First-principles data

1. CeTa3O9 [#12]: HSE calculated band gap 2.58 eV
2. Cu4Hg8PtGa3S16 [I-4]: r²SCAN largest atomic moment 0.70 μB, magnetisation 0.00 T, lead of parallel spins over the best other order -67 meV per magnetic atom
3. V4Mn3Fe [#47]: r²SCAN elastic constant (C11) 202 GPa, elastic constant (C12) 40.9 GPa, elastic constant (C13) 43.9 GPa, elastic constant (C22) 218 GPa, elastic constant (C23) 41.0 GPa, elastic constant (C33) 216 GPa
4. Sr5MgS6 [#12], uniaxially strained by -1.2% along [010]: HSE volume 25.7 Å³ per atom